DFT results

[PET-MAD-S 1.6 (machine-learned potential)] GaAl2In3P3Sb3 (space group Pmm2): shear modulus (Hill average) = 29.42 GPa, Young's modulus (Hill average) = 75.27 GPa, highest zone-centre vibration of the computed cell = 397.4 cm⁻¹, energy of mixing from GaAl5P3Sb3 and GaIn5P3Sb3 in the Pmm2 structure = 6.987 meV/atom, Poisson's ratio (Hill average) = 0.279, Vickers hardness (empirical estimate) = 4.443 GPa
[SevenNet-0 (machine-learned potential)] trigonal HfZr3Pb2As2 (space group P3m1): shear modulus (Hill average) = 24.74 GPa, Young's modulus (Hill average) = 68.48 GPa, elastic constant C11 = 111.8 GPa, elastic constant C12 = 88.05 GPa, elastic constant C13 = 87.98 GPa, elastic constant C33 = 138.0 GPa
[GGA-PBEsol] orthorhombic Hg3STe2 (space group Imm2): shear modulus (Hill average) = 14.31 GPa, Young's modulus (Hill average) = 38.92 GPa, Poisson's ratio (Hill average) = 0.360, longitudinal speed of sound in a polycrystal = 2.886 km/s, transverse speed of sound in a polycrystal = 1.350 km/s, elastic Debye temperature = 143.5 K
[GGA-PBEsol] Ga2CrAlO6 (space group R3): shear modulus (Hill average) = 112.0 GPa, Young's modulus (Hill average) = 288.9 GPa, elastic constant C11 = 400.6 GPa, elastic constant C12 = 169.2 GPa, elastic constant C13 = 143.2 GPa, elastic constant C33 = 353.4 GPa
[SevenNet-0+D3(BJ) (machine-learned potential)] cubic CsRbHgTe (space group F-43m): shear modulus (Hill average) = 5.41 GPa, Young's modulus (Hill average) = 14.49 GPa, elastic constant C11 = 17.50 GPa, elastic constant C12 = 13.73 GPa, elastic constant C44 = 10.57 GPa, Poisson's ratio (Hill average) = 0.339
[PET-MAD-S 1.6 (machine-learned potential)] orthorhombic Mg3ZrTi2Pd6 (space group Immm): shear modulus (Hill average) = 29.94 GPa, Young's modulus (Hill average) = 82.58 GPa, highest zone-centre vibration of the computed cell = 290.9 cm⁻¹, energy of mixing from MgZrPd2 and MgTiPd2 in the Fm-3m structure = 2.867 meV/atom, Poisson's ratio (Hill average) = 0.379, longitudinal speed of sound in a polycrystal = 4.481 km/s
[GGA-PBEsol] orthorhombic Co3Ni3Pt2 (space group Pmmn), 2/2 superlattice: shear modulus (Hill average) = 111.3 GPa, Young's modulus (Hill average) = 289.5 GPa, Poisson's ratio (Hill average) = 0.301, longitudinal speed of sound in a polycrystal = 5.442 km/s, transverse speed of sound in a polycrystal = 2.904 km/s, elastic Debye temperature = 425.6 K
[PET-MAD-S 1.6 (machine-learned potential)] hexagonal Be2Nb (space group P6/mmm): shear modulus (Hill average) = 105.4 GPa, Young's modulus (Hill average) = 255.2 GPa, elastic constant C11 = 293.4 GPa, elastic constant C12 = 36.40 GPa, elastic constant C13 = 117.9 GPa, elastic constant C33 = 192.9 GPa
[PET-OMat-S (machine-learned potential)] CoAlSn (space group Pnma): shear modulus (Hill average) = 56.56 GPa, Young's modulus (Hill average) = 142.2 GPa, Poisson's ratio (Hill average) = 0.257, longitudinal speed of sound in a polycrystal = 5.075 km/s, transverse speed of sound in a polycrystal = 2.901 km/s, elastic Debye temperature = 374.3 K
[r²SCAN] tetragonal Fr2AuCl5 (space group P4/mmm) (remark: doubtful: it relaxed to a cell whose proportions differ from the given one's by over 8%): shear modulus (Hill average) = 4.42 GPa, Young's modulus (Hill average) = 11.67 GPa, elastic constant C11 = 26.07 GPa, elastic constant C12 = 2.13 GPa, elastic constant C13 = 4.37 GPa
[PET-OMAD-S (machine-learned potential)] hexagonal LiCdAs (space group P63mc): shear modulus (Hill average) = 22.99 GPa, Young's modulus (Hill average) = 59.55 GPa, elastic constant C11 = 90.22 GPa, elastic constant C12 = 46.59 GPa, elastic constant C13 = 23.33 GPa, elastic constant C33 = 76.32 GPa
[PET-OMAD-S (machine-learned potential)] Y3Rh2LiIn3 (space group P-62m): shear modulus (Hill average) = 36.16 GPa, Young's modulus (Hill average) = 93.96 GPa, elastic constant C11 = 123.6 GPa, elastic constant C12 = 52.15 GPa, elastic constant C13 = 63.76 GPa, elastic constant C33 = 97.33 GPa
[PET-OMAD-S (machine-learned potential)] tetragonal TiPtAl2 (space group P4/mmm): shear modulus (Hill average) = 62.67 GPa, Young's modulus (Hill average) = 164.3 GPa, elastic constant C11 = 203.5 GPa, elastic constant C12 = 122.2 GPa, elastic constant C13 = 113.5 GPa, elastic constant C33 = 200.4 GPa
[HSE] tetragonal LuBiO4 (space group I41/amd) (remark: doubtful: the cell is unstable against strain in DFT): shear modulus (Hill average) = 32.31 GPa, Young's modulus (Hill average) = 89.34 GPa, elastic constant C11 = 203.3 GPa, elastic constant C12 = 52.42 GPa, elastic constant C13 = 92.62 GPa, elastic constant C33 = 296.8 GPa
[SevenNet-0 (machine-learned potential)] cubic Co8Fe4AlSi3 (space group Pm-3m): shear modulus (Hill average) = 47.01 GPa, Young's modulus (Hill average) = 131.5 GPa, elastic constant C11 = 239.6 GPa, elastic constant C12 = 205.2 GPa, elastic constant C44 = 89.53 GPa, Poisson's ratio (Hill average) = 0.399
[PET-OMat-S (machine-learned potential)] cubic VCrFe4 (space group F-43m): shear modulus (Hill average) = 89.30 GPa, Young's modulus (Hill average) = 220.6 GPa, elastic constant C11 = 228.9 GPa, elastic constant C12 = 93.60 GPa, elastic constant C44 = 107.5 GPa, Poisson's ratio (Hill average) = 0.235
[GGA-PBEsol] trigonal HgPbS (space group P3m1): shear modulus (Hill average) = 11.62 GPa, Young's modulus (Hill average) = 30.47 GPa, elastic constant C11 = 50.46 GPa, elastic constant C12 = 18.12 GPa, elastic constant C13 = 20.49 GPa, elastic constant C33 = 29.67 GPa
[PET-OMat-S (machine-learned potential)] K3InBr4 (space group I4/mmm): shear modulus (Hill average) = 7.31 GPa, Young's modulus (Hill average) = 18.76 GPa, elastic constant C11 = 31.95 GPa, elastic constant C12 = 5.74 GPa, elastic constant C13 = 5.75 GPa, elastic constant C33 = 31.87 GPa
[PET-MAD-S 1.6+D3(BJ) (machine-learned potential)] orthorhombic ordered K0.75Rb0.25I (space group Cmmm): shear modulus (Hill average) = 7.10 GPa, Young's modulus (Hill average) = 17.90 GPa, Poisson's ratio (Hill average) = 0.261, longitudinal speed of sound in a polycrystal = 2.572 km/s, transverse speed of sound in a polycrystal = 1.462 km/s, elastic Debye temperature = 136.6 K
[PET-OMat-S (machine-learned potential)] tetragonal HgSnBi2 (space group I-42d): shear modulus (Hill average) = 10.37 GPa, Young's modulus (Hill average) = 27.97 GPa, elastic constant C11 = 37.72 GPa, elastic constant C12 = 29.08 GPa, elastic constant C13 = 24.61 GPa, elastic constant C33 = 45.24 GPa
[PET-OMat-S (machine-learned potential)] hexagonal Nb2PtAl3 (space group P63/mmc): shear modulus (Hill average) = 98.14 GPa, Young's modulus (Hill average) = 243.8 GPa, elastic constant C11 = 285.2 GPa, elastic constant C12 = 81.89 GPa, elastic constant C13 = 94.84 GPa, elastic constant C33 = 306.2 GPa
[PET-OMat-S (machine-learned potential)] tetragonal HfTi2Zn3 (space group P4/mmm): shear modulus (Hill average) = 48.67 GPa, Young's modulus (Hill average) = 127.6 GPa, elastic constant C11 = 139.5 GPa, elastic constant C12 = 99.27 GPa, elastic constant C13 = 99.22 GPa, elastic constant C33 = 137.8 GPa
[PET-OMAD-S (machine-learned potential)] trigonal NbMo5N3 (space group P3m1): shear modulus (Hill average) = 117.7 GPa, Young's modulus (Hill average) = 311.3 GPa, elastic constant C11 = 427.9 GPa, elastic constant C12 = 209.1 GPa, elastic constant C13 = 220.0 GPa, elastic constant C33 = 484.4 GPa
[SevenNet-l3i5 (machine-learned potential)] Ba2In2O5 (space group I-42m): shear modulus (Hill average) = 29.56 GPa, Young's modulus (Hill average) = 79.52 GPa, elastic constant C11 = 130.6 GPa, elastic constant C12 = 51.17 GPa, elastic constant C13 = 74.68 GPa, elastic constant C33 = 107.4 GPa
[DFT-LDA] tetragonal ordered HgS0.5Se0.5 (space group I-42d): shear modulus (Hill average) = 15.36 GPa, Young's modulus (Hill average) = 42.58 GPa, elastic constant C11 = 72.82 GPa, elastic constant C12 = 56.57 GPa, elastic constant C13 = 56.73 GPa, elastic constant C33 = 72.70 GPa
[SevenNet-l3i5 (machine-learned potential)] tetragonal Cs2TaBr4I2 (space group I4/mmm): shear modulus (Hill average) = 3.22 GPa, Young's modulus (Hill average) = 8.53 GPa, elastic constant C11 = 12.85 GPa, elastic constant C12 = 5.78 GPa, elastic constant C13 = 6.51 GPa, elastic constant C33 = 10.47 GPa
[PET-OMAD-S (machine-learned potential)] tetragonal Sr4SnS5 (space group I4/mmm): shear modulus (Hill average) = 31.04 GPa, Young's modulus (Hill average) = 78.03 GPa, elastic constant C11 = 93.58 GPa, elastic constant C12 = 48.50 GPa, elastic constant C13 = 18.70 GPa, elastic constant C33 = 122.7 GPa
[SevenNet-l3i5 (machine-learned potential)] tetragonal Y6Al3O2 (space group I4/mmm), in the Y6In3O2 lattice: shear modulus (Hill average) = 16.81 GPa, Young's modulus (Hill average) = 45.72 GPa, elastic constant C11 = 97.19 GPa, elastic constant C12 = 68.46 GPa, elastic constant C13 = 29.27 GPa, elastic constant C33 = 67.18 GPa
[PET-MAD-S 1.6 (machine-learned potential)] chalcopyrite silver gallium ditelluride: shear modulus (Hill average) = 16.72 GPa, Young's modulus (Hill average) = 44.66 GPa, elastic constant C11 = 61.09 GPa, elastic constant C12 = 40.53 GPa, elastic constant C13 = 37.85 GPa, elastic constant C33 = 54.68 GPa
[PET-OMat-S (machine-learned potential)] C15 TiCo2: shear modulus (Hill average) = 93.28 GPa, Young's modulus (Hill average) = 236.2 GPa, elastic constant C11 = 269.1 GPa, elastic constant C12 = 118.3 GPa, elastic constant C44 = 107.5 GPa, Poisson's ratio (Hill average) = 0.266
[PET-OMAD-S (machine-learned potential)] rhombohedral TiNb2WC4 (space group R3m): shear modulus (Hill average) = 147.8 GPa, Young's modulus (Hill average) = 377.9 GPa, elastic constant C11 = 474.0 GPa, elastic constant C12 = 169.2 GPa, elastic constant C13 = 208.0 GPa, elastic constant C33 = 434.8 GPa
[GGA-PBEsol] orthorhombic Ga2AlN3 (space group C222): shear modulus (Hill average) = 110.2 GPa, Young's modulus (Hill average) = 277.7 GPa, Poisson's ratio (Hill average) = 0.260, Vickers hardness (empirical estimate) = 16.64 GPa, longitudinal speed of sound in a polycrystal = 8.072 km/s